When SrSiO3 (P-1) is calculated with DFT (r2SCAN), the one-dimensional rms displacement of Sr atoms at 298 K is 0.091 Å, the one-dimensional rms displacement of Si atoms at 298 K is 0.077 Å and the one-dimensional rms displacement of O atoms at 298 K is 0.096 Å.